DFT results

compound & symmetry & case & functional & result \\
\hline
Al$_5$As$_2$GaP$_4$ & No. 8 & (001) in-plane biaxial strain of -2% & r2SCAN+rVV10 & m$_h$* (harmonic average over directions) 0.388 m_e \\
Ga$_{12}$PtY$_4$ & No. 229 & - & r2SCAN & bulk modulus 88 GPa \\
AgAl$_4$Sb$_3$Te$_2$ & No. 119 & - & r2SCAN+rVV10 & bulk modulus 54 GPa \\
Ruddlesden–Popper Co$_3$La$_4$O$_{10}$ & No. 14 & - & r2SCAN & average volume per atom 12 Å³/atom \\
AuPt$_2$Zn$_3$ & No. 123 & - & r2SCAN & maximum ρλ over the transport axes 12.8 ×10⁻¹⁶ Ω m² \\
Cs3Pu2ZrTe6 & C2/m & - & r2SCAN+rVV10 & ΔE$_{hull}$ 17 meV per atom; E$_{coh}$ per atom 3.93 eV/atom; mass per unit volume 6.21 g cm⁻³; formation energy per atom including spin-orbit coupling -1.344 eV/atom \\
PrRhGe & Pnma & - & r2SCAN & ε$_2$ at 0.5 eV excluding the intraband (Drude) term 54; ε$_2$ at 0.75 eV excluding the intraband (Drude) term 50; ε$_2$ at 1 eV excluding the intraband (Drude) term 39; ε$_2$ at 1.25 eV excluding the intraband (Drude) term 25; ε$_2$ at 1.5 eV excluding the intraband (Drude) term 16; ε$_2$ at 2 eV excluding the intraband (Drude) term 14 \\
Mo$_2$N$_6$Sr$_3$ & No. 44 & - & r2SCAN & bulk modulus under hydrostatic loading 37.1 GPa \\
MgPdInSn & P3m1 & - & optB86b-vdW & density of states N(E) averaged over approximately E$_F$ ± 0.2 eV 0.361 states/eV per atom; mean magnitude of the group velocity on the Fermi surface 8.366 10⁵ m/s \\
SeTe$_3$ & No. 229 & - & r2SCAN+rVV10 & plasma energy 10.22 eV; root-mean-square Fermi velocity 14.7 ×10⁵ m/s; ρ$_{0λ}$ product 7.03 ×10⁻¹⁶ Ω m² \\
CaCoO$_{12}$P$_4$ & No. 15 & - & r2SCAN+U & shear modulus G 30.7 GPa; Young's modulus 77.3 GPa; Poisson ratio 0.26; mass per unit volume 2.97 g cm⁻³; bulk modulus under hydrostatic loading 51.0 GPa; universal anisotropy index A^U 1.2 \\
Cu$_3$La$_2$P$_4$Pd & No. 115 & - & r2SCAN & calculated bandgap energy 0.0 eV \\